Computed values

cubic CsSnBr3 (Pm-3m)
functional: PBE+SOC
cell volume V (5 atoms): 206.4 Å³
volume per atom: 41.29 Å³

TiGa3O6 (R3)
functional: vdW-DF-cx
volume of the conventional unit cell (hexagonal axes, 30 atoms): 308.1 Å³